Simulation summary

monoclinic Rb2CrF8 in C2/m, No. 12 | r2SCAN | ΔEf: -2.48 eV per atom
monoclinic LaDy3S6 in P2_1/m, No. 11 | r2SCAN | first moment of the normalized lanthanum partial phonon density of states: 110 1/cm | first moment of the normalized dysprosium partial phonon density of states: 106 1/cm | first moment of the normalized sulfur partial phonon density of states: 231 1/cm